Reported measurements

Task: give the experimental result for YbAs (in 3 T field, below 1 K).
Answer: Sommerfeld coefficient 200 mJ/(mol K²)

Q: What Sommerfeld coefficient has been measured for Ti0.2Ta0.8S2 (linear fit, low-temperature points deviate upward)?
A: 1.401 mJ/(mol K²).